Compound	Space group	Theory	Result
film of R-3m AgScO2(01-12) on Pnma Ca2GeO4(101)	-	r2SCAN+rVV10	work of separation 1.13 J/m²; shortest distance across 2.02 Å; interface dipole 1.07 eV
Nb2S	C2/m, monoclinic	DFT (r2SCAN)	shear modulus 62 GPa; Young's modulus 161 GPa
Ba2Cd2As2O	P6_3/mmc, hexagonal	r2SCAN+rVV10	computed band gap 0.73 eV
La6P3TeSe2	C2/m, monoclinic	r2SCAN+rVV10	states at the Fermi level 0.40 per eV per atom